compound	space group	method	result
ScYO$_{3}$	P3m1, No. 156	MS2	volume of the unit cell 61.53 Å³; number of atoms in the cell 5
B2 PdAl	-	rev-vdW-DF2	volume of the unit cell 28.68 Å³; number of formula units Z 1
BiRuO$_{5}$	P$\bar{1}$, No. 2	r²SCAN+rVV10	volume of the unit cell (Z = 10) 914.2 Å³
Nb$_{3}$CO$_{2}$	P$\bar{3}$m1, No. 164	PBEsol	volume of the unit cell 66.30 Å³; number of formula units Z 1
Sc$_{2}$Al$_{3}$P$_{3}$S$_{3}$	Pmm2, No. 25	r2SCAN	volume of the unit cell (Z = 1) 260.6 Å³
TiAuAl	F$\bar{4}$3m, No. 216	r2SCAN	volume of the unit cell 223.4 Å³; number of formula units Z 4
Ca$_{4}$Ni$_{4}$CrO$_{3}$(PO$_{4}$)(P$_{2}$O$_{7}$)$_{3}$	P1, No. 1	r²SCAN+U	volume of the unit cell (Z = 1) 506.9 Å³
ScV$_{3}$O$_{6}$	R3, No. 146	r²SCAN+rVV10	volume of the unit cell (hexagonal axes) 309.9 Å³; number of atoms in the cell 30
Th$_{2}$ZnGa$_{3}$	Fmmm, No. 69	r²SCAN+rVV10	volume of the unit cell (48 atoms) 1054 Å³
dicobalt trisulfide	Pbcn, No. 60	PBE	volume of the unit cell (20 atoms) 271.8 Å³; volume per atom 13.59 Å³
SrYPt$_{2}$Ga$_{2}$	P$\bar{3}$m1, No. 164	MACE-MPA-0 (machine-learned potential)	volume of the unit cell (6 atoms) 135.4 Å³
BaSr$_{2}$ScSe$_{4}$Cl	I4/mcm, No. 140	PBE	volume of the unit cell (Z = 4) 1054 Å³